compound, space group, method, cell volume per atom [Å3/atom]
ZnGeC, "P-3, #147", r2SCAN meta-GGA, 16